Simulation summary

r2SCAN+rVV10 gives amorphous In-Ga-Sn-O (cation ratio In:Ga:Sn = 43:39:18) (remark: a learned potential made the glass) a density (d) of 6.256 g/cm³, an elastic modulus of 116.582 GPa, an average cation coordination number of 5.252, a bond length (mean) of 2.049 Å and a formation energy relative to the pure elements of -1.863 eV/atom. r2SCAN+rVV10 gives amorphous Ga14Se64Te22 (remark: a learned potential made the glass) a density (d) of 4.820 g/cm³, an elastic modulus of 19.956 GPa, a mean coordination number (MCN) of 2.450, a bond length (mean) of 2.484 Å and a formation energy relative to the pure elements of -0.146 eV/atom. r²SCAN predicts that Sr3Ni2In3 [#63] has a theoretical density of 5.59 g/cm³, an energy relative to the most stable decomposition products of 89 meV per atom, a cohesive energy per atom of 3.07 eV/atom and a DOS at the Fermi level of 0.52 per eV per atom. r²SCAN gives SrYO2 [P2/m] a theoretical density of 4.71 g/cm³, an energy relative to the most stable decomposition products of 156 meV per atom, a cohesive energy per atom of 5.92 eV/atom and a DOS at the Fermi level of 0.07 per eV per atom. PBEsol predicts that YF3 [P63/mmc] has a theoretical density of 5.319 g/cm³, a mean NN distance of 2.257 Å, a lattice parameter a of 3.902 Å, a lattice parameter c of 6.909 Å and an average distance from the Y site to its 11 nearest neighbors of 2.416 Å. When YF3 (orthorhombic YF3 type, Pnma) is measured, the density is 5.069 g/cm³ (X-ray density, X-ray diffraction). r²SCAN predicts that Rh3S4 [Fd-3m] has a theoretical density of 6.15 g/cm³. r²SCAN predicts that VO2(B) [C2/m] has a theoretical density of 4.07 g/cm³, an energy relative to the most stable decomposition products of -12 meV per atom and a cohesive energy per atom of 6.09 eV/atom. In the lab, it shows a density of 4.05 g/cm³ (VO2(B)). In the lab, VO2 (P21/c) shows a cohesive energy of 5.96 eV per atom (heats of formation). r²SCAN gives Sr2HoReO6 [Fm-3m] a theoretical density of 7.37 g/cm³. PBEsol predicts that Cr6C5 [#12] has a theoretical density of 6.283 g/cm³, a mean NN distance of 1.886 Å, a lattice parameter a of 4.948 Å, a cell length b of 8.589 Å, a lattice parameter c of 4.912 Å and a conventional unit-cell parameter β of 109.6 °. r²SCAN gives ZnGa2GeN4 [#26] a theoretical density of 6.07 g/cm³, an energy relative to the most stable decomposition products of 2 meV per atom and a cohesive energy per atom of 4.24 eV/atom. r2SCAN+rVV10 predicts that amorphous Si-Al-O-N (cation ratio Si:Al = 93:7, N/(N+O) = 0.72) (remark: a learned potential made the glass) has a mass per unit volume of 2.95 g/cm³. r2SCAN+rVV10 predicts that amorphous As27Si23Se50 (remark: a learned potential made the glass) has a mass per unit volume of 3.74 g/cm³. r²SCAN gives Sr4ZnRe2O12 [#166] a theoretical density of 6.83 g/cm³. r2SCAN+U gives LaCoRuO6 [#149] a theoretical density of 5.81 g/cm³. r²SCAN predicts that KCa6GdF16 [P-6m2] has a theoretical density of 4.08 g/cm³ and an energy relative to the most stable decomposition products of 195 meV per atom. r2SCAN+rVV10 predicts that Mg2In2Te5 [#164] has a theoretical density of 5.24 g/cm³, an energy relative to the most stable decomposition products of 20 meV per atom and a cohesive energy per atom of 3.06 eV/atom. r²SCAN gives AlSi [P2/c] a theoretical density of 2.48 g/cm³, an energy relative to the most stable decomposition products of 88 meV per atom, a cohesive energy per atom of 4.04 eV/atom and a DOS at the Fermi level of 0.24 per eV per atom. rev-vdW-DF2 gives PoTe [#63] a theoretical density of 8.08 g/cm³, an energy relative to the most stable decomposition products of 14 meV per atom and a DOS at the Fermi level of 0.65 per eV per atom. r2SCAN+U+rVV10 predicts that BiCuNi2O6 [#1] has a theoretical density of 7.71 g/cm³, an energy relative to the most stable decomposition products of 81 meV per atom and a DOS at the Fermi level of 0.03 per eV per atom. r²SCAN predicts that Mn3Pt [#115] has a theoretical density of 10.25 g/cm³, a cohesive energy per atom of 4.31 eV/atom and a DOS at the Fermi level of 0.59 per eV per atom. r2SCAN+U predicts that CuMn2O6 [#162] has a theoretical density of 5.26 g/cm³, an energy relative to the most stable decomposition products of 151 meV per atom and a DOS at the Fermi level of 0.41 per eV per atom. r²SCAN predicts that Y2ScInP4 [#119] has a theoretical density of 4.424 g/cm³, a mean NN distance of 2.739 Å, a lattice parameter a of 5.586 Å, a lattice parameter c of 11.10 Å and an average distance from the P site to its 6 nearest neighbors of 2.788 Å. r2SCAN+rVV10 predicts that TiTa8 [#139] has a theoretical density of 15.53 g/cm³, an energy relative to the most stable decomposition products of 35 meV per atom, a cohesive energy per atom of 7.93 eV/atom and a DOS at the Fermi level of 1.41 per eV per atom. r²SCAN predicts that SrSn3S4 [#166] has a theoretical density of 4.642 g/cm³, a mean NN distance of 2.939 Å, a lattice parameter a of 4.168 Å, a lattice parameter c of 40.79 Å and an average distance from the Sn site to its 6 nearest neighbors of 2.934 Å.